Simulation summary

Crystal  Symmetry  Method  Mean distance from the Ba site to its 6 nearest neighbours [Å]
monoclinic Ba6Bi3IBr2  C2/m  r2SCAN meta-GGA  3.562